Simulation summary

formula & space group & case & functional & result \\
\hline
CaPbF$_{6}$ & Fm$\bar{3}$m & at 8 GPa & r²SCAN & lowest q = 0 optical phonon frequency ν$_{opt}$ (minus sign if imaginary) -110.7 cm-1; average electronic part of the relative permittivity 2.013; static refractive index n(0) averaged over directions 1.419; refractive index difference n$_{e}$ − n$_{o}$ 0.000 \\
BaZrTeO$_{6}$ & P$\bar{3}$1c & conduction-band electrons & HSE06+SOC & Seebeck coefficient S at T = 300 K and doping concentration 1e+18 cm⁻³ -486 uV/K; Seebeck coefficient S at T = 300 K and doping concentration 1e+19 cm⁻³ -292 uV/K; Seebeck coefficient S at T = 300 K and doping concentration 1e+20 cm⁻³ -130 uV/K; Seebeck coefficient S at T = 300 K and doping concentration 1e+21 cm⁻³ -34 uV/K \\